Calculated properties

DFT-r2SCAN run on Zr(SeO3)2 (P21/c, monoclinic) finished: static dielectric constant ε0 = 14
DFT-r2SCAN run on HfMoTc2 (Fm-3m, cubic) finished: current spin polarisation (positive for majority spin) = 0.00 %, minimum directional plasma frequency = 3.92 eV, intraband plasma frequency maximised over crystal directions = 3.92 eV, resistivity–mean free path product = 18.9 10⁻¹⁶ Ω m², ρ0λ along the optimal transport axis = 18.9 10⁻¹⁶ Ω m², product of bulk resistivity and mean free path along the least favourable axis = 18.9 10⁻¹⁶ Ω m²